Calculated properties

At the MACE-MPA-0 (machine-learned potential) level, paramelaconite (Cu4O3) shows a cell volume V of 345.6 Å³ and a number of formula units Z of 4.
According to r²SCAN+rVV10, CdZn2As2 [I4_1/acd, No. 142] has a cell volume V (160 atoms) of 3491 Å³.
According to r2SCAN meta-GGA, Mg3BeTe4 [P-43m] has a cell volume V of 245.9 Å³, a number of atoms in the cell of 8 and a volume per atom of 30.74 Å³.
At the DFT-LDA level, Ti3VSi8 [Amm2, No. 38] shows a cell volume V of 321.2 Å³ and a number of formula units Z of 2.
According to SevenNet-0 (machine-learned potential), Ba8HfZrO12 [R-3] has a cell volume V (hexagonal axes) of 1260 Å³, a number of formula units Z of 3 and a volume per atom of 19.09 Å³.
At the DFT (PBEsol) level, FeAs [P63/mmc] shows a cell volume V (4 atoms) of 54.30 Å³.
According to DFT (PBEsol), YB6 [Pm-3m] has a cell volume V (7 atoms) of 67.78 Å³.
According to r2SCAN meta-GGA, Zn3Al9S16 [R3m, No. 160] has a cell volume V (hexagonal axes) of 1509 Å³, a number of formula units Z of 3 and a volume per atom of 17.96 Å³.
According to PET-OMAD-S (machine-learned potential), Au3In2GaSb2 [Pmm2, No. 25] has a cell volume V (8 atoms) of 189.7 Å³.
According to r²SCAN+D3(BJ)+SOC, AuPd2CuSn2 [P3m1, No. 156] has a cell volume V of 99.83 Å³, a number of atoms in the cell of 6 and a volume per atom of 16.64 Å³.
At the PET-MAD-S 1.6 (machine-learned potential) level, 4H-Ge shows a cell volume V (8 atoms) of 184.2 Å³.
At the DFT (PBEsol) level, BaAu2O2 [I41/amd] shows a cell volume V (20 atoms) of 370.7 Å³.
At the r2SCAN meta-GGA level, In5PAs4 [Cm] shows a cell volume V of 558.5 Å³, a number of formula units Z of 2 and a volume per atom of 27.92 Å³.
At the SevenNet-l3i5 (machine-learned potential) level, ZrSiO4 [Cmmm] shows a cell volume V (12 atoms) of 127.9 Å³.
At the HSE06+D3 level, BeHfTe3 [Cmc2_1, No. 36] shows a cell volume V (20 atoms) of 528.0 Å³ and a volume per atom of 26.40 Å³.
At the r2SCAN meta-GGA level, CdRh4Zn2Ge [P4/mmm, No. 123] shows a cell volume V (8 atoms) of 112.9 Å³.
At the AM05 level, MgCd4O5 [Cm, No. 8] shows a cell volume V of 310.8 Å³ and a number of formula units Z of 2.
According to r²SCAN+D3(BJ)-ATM, HfZr2AlN [Cmcm, No. 63] has a cell volume V (20 atoms) of 341.4 Å³ and a volume per atom of 17.07 Å³.
According to HSE06 hybrid DFT, V8N [Fm-3m] has a cell volume V of 449.5 Å³ and a number of atoms in the cell of 36.
At the PET-OMat-S (machine-learned potential) level, MgZrZn6 [P4/mmm, No. 123] shows a cell volume V (8 atoms) of 133.3 Å³ and a volume per atom of 16.66 Å³.
According to DFT (PBEsol), SiC [Cm] has a cell volume V of 172.4 Å³ and a number of atoms in the cell of 16.
At the r2SCAN meta-GGA level, MnFeAl12 [Amm2, No. 38] shows a cell volume V of 416.1 Å³ and a number of atoms in the cell of 28.
At the DFT (PBEsol) level, ZrPd2PtSi4 [Pm, No. 6] shows a cell volume V (Z = 1) of 122.6 Å³.
According to DFT (PBEsol), MgYCu4 [F-43m, No. 216] has a cell volume V of 361.0 Å³ and a number of formula units Z of 4.